First-principles data

With r²SCAN+rVV10, we obtain for Y6Bi5Te (No. 12) a unit-cell volume of 739.2 Å³ and a number of formula units Z of 2.

Calculations on K3OI (No. 221) with PET-OMAD-S (machine-learned potential) yield a unit-cell volume (5 atoms) of 145.7 Å³.

With rMS-RPBEl, we obtain for BaMg2PtAu (I4mm) a unit-cell volume (Z = 2) of 243.5 Å³ and a volume per atom of 24.35 Å³.

Calculations on Fe6Co2PdNi (No. 99) with EAM (force field) (remark: doubtful: it relaxed to a cell whose proportions differ from the given one's by over 8%) yield a unit-cell volume (10 atoms) of 118.2 Å³ and a volume per atom of 11.82 Å³.

Calculations on trilithium arsenide (No. 191) with DFT (PBE) yield a unit-cell volume of 86.90 Å³ and a number of formula units Z of 1.

With RPBE, we obtain for Rb2WCl6 (No. 225) a unit-cell volume (36 atoms) of 1225 Å³.

Calculations on CuGaS2 (R3m) with DFT-LDA yield a unit-cell volume (hexagonal axes, Z = 3) of 200.6 Å³.

With r2SCAN meta-GGA, we obtain for ZrVN2 (No. 123) a unit-cell volume of 43.78 Å³ and a number of formula units Z of 1.

With r2SCAN meta-GGA, we obtain for SrCaGa2 (Amm2) a unit-cell volume of 231.6 Å³ and a number of formula units Z of 2.

With MACE-MPA-0 (machine-learned potential), we obtain for Pd7Sn (No. 225) a unit-cell volume of 514.4 Å³, a number of formula units Z of 4 and a volume per atom of 16.07 Å³.

Calculations on PtTeI2 (No. 11) with r²SCAN+rVV10 yield a unit-cell volume (8 atoms) of 262.9 Å³.

With DFT (PBEsol), we obtain for In3B2P5 (No. 166) a unit-cell volume (hexagonal axes) of 551.4 Å³ and a number of atoms in the cell of 30.

With r2SCAN meta-GGA, we obtain for Ba26YO26N (P-3m1) a unit-cell volume of 1138 Å³, a number of atoms in the cell of 54 and a volume per atom of 21.07 Å³.

With vdW-DF-C09, we obtain for Ga3AlN3P (No. 156) a unit-cell volume (Z = 1) of 106.4 Å³ and a volume per atom of 13.30 Å³.

Calculations on vanadium(III) oxide hydroxide (No. 36) with DFT (PBE) yield a unit-cell volume of 140.8 Å³ and a number of atoms in the cell of 16.

With r2SCAN meta-GGA, we obtain for CsNaZn2P2 (No. 99) a unit-cell volume (6 atoms) of 146.2 Å³ and a volume per atom of 24.37 Å³.